Simulation summary

formula & space group & theory & result \\
\hline
PbS2 & I4/mcm & r2SCAN & electronic permittivity 11.8; ionic permittivity 69.4; refractive index 3.44; birefringence 0.158; reflectance below the gap 0.301; electronic polarisability 13.4 Å³ per formula unit \\
CaMg(SO$_4$)$_2$ & P$\bar{3}$m1 & HSE06 & electronic permittivity 2.43; refractive index 1.56; birefringence 0.032; reflectance below the gap 0.048; electronic polarisability 11.4 Å³ per formula unit \\